Computed values

We ran PBE+D3(BJ) on TaReS3Se [#156] and found that its M_tot is 0.35 μB per formula unit.
We ran r2SCAN+rVV10 on Rb4LaCe3Te8 [#166] and found that its net moment per formula unit is 1.00 μB.
We ran GGA-PBEsol on Fe2SSe [P21/m] and found that its magnetic moment is 0.00 μB/formula unit.
When ZnHf4Se8 [#51] is calculated with r2SCAN+rVV10, the total spin moment per formula unit is 0.00 μB.
When LiMnO(SO4) [#2] is calculated with r2SCAN+U, the total magnetic moment per formula unit is 0.00 μB.
We ran r2SCAN+rVV10 on PbZrF8 [#119] and found that its magnetic moment is 0.00 μB per formula unit.
When calcite-type FeBO3 [#167] is calculated with HSE06 hybrid DFT, the magnetic moment is 0.00 μB per formula unit.
We ran r2SCAN meta-GGA on U3Fe2Si7 [#65] and found that its total magnetic moment is 0.00 μB per formula unit.
We ran r2SCAN meta-GGA on Mn8Cu3Ga5 [#123] and found that its net magnetic moment is 0.00 μB per formula unit.
We ran r2SCAN meta-GGA on Ta3ReC2 [P4mm] and found that its total magnetic moment is 0.00 μB per formula unit.
When BaSnNbN3 [#129] is calculated with r2SCAN meta-GGA, the total spin moment is 0.00 μB/formula unit.
We ran PBEsol+U on CsMnBr3 [Pm-3m] and found that its total spin moment per formula unit is 0.00 μB.
We ran r2SCAN+rVV10 on TbYSb2 [#166] (remark: 4f moments left out) and found that its magnetic moment per formula unit is 0.00 μB.
We ran r2SCAN+rVV10 on TlBiSe2 [R-3m] and found that its total spin moment per formula unit is 0.00 μB.
When Ba2MnTl2O6 [#139] is calculated with r2SCAN meta-GGA, the total magnetic moment is 0.00 μB/formula unit.
When MgSiF6 [#148] is calculated with r2SCAN+rVV10, the magnetic moment is 0.00 μB/formula unit.
When SrRu2SiBi2 [#2] is calculated with r2SCAN meta-GGA, the total spin moment is 0.00 μB/formula unit.
We ran PBE+U on Ba3ScNiO6 [#167] (remark: another spin order may be lower) and found that its net magnetic moment is 1.00 μB/formula unit.
We ran PBE+U on Sr2CrAsO6 [#225] and found that its net moment is 0.00 μB/formula unit.
We ran LDA (VWN) on Heusler MnCo2Sb [Fm-3m] and found that its M_tot is 5.76 μB per formula unit.
When Mn3FeGe2O8 [#74] is calculated with PBE+U (remark: another spin order may be lower), the net magnetic moment is 0.99 μB/formula unit.
We ran r2SCAN+rVV10 on In2ZrCl6 [#162] and found that its net magnetisation per formula unit is 0.00 μB.
We ran revPBE on Co2TiSi [Fm-3m] and found that its total magnetic moment per formula unit is 2.0 μB.
When LaOs2 [#194] is calculated with r2SCAN meta-GGA, the total spin moment per formula unit is 0.00 μB.
We ran r2SCAN+rVV10 on Li2MgSnSe4 [#119] and found that its magnetic moment per formula unit is 0.00 μB.
We ran GGA-PBEsol on MnCo4Ni3 [#115] (remark: another spin order may be lower) and found that its magnetic moment is 11.23 μB per formula unit.
When Sc2V3O8 [#12] is calculated with HSE06 hybrid DFT, the total magnetic moment is 0.00 μB/formula unit.
We ran r2SCAN meta-GGA on Pd2Bi [#139] and found that its net magnetic moment is 0.00 μB per formula unit.
When NaNb2O4 [#25] is calculated with r2SCAN meta-GGA, the total magnetic moment is 0.34 μB per formula unit.
When Fe3GeO6 [#46] is calculated with r2SCAN+U, the net magnetisation per formula unit is 9.0 μB.
We ran r2SCAN+rVV10 on Nd3Ni13B2 [P6/mmm] (remark: in its own antiferromagnetic order; 4f moments left out) and found that its net magnetic moment is 0.00 μB/formula unit.
We ran PBE+D3 on D022 TaPd3 [#139] and found that its total spin moment is 0.00 μB per formula unit.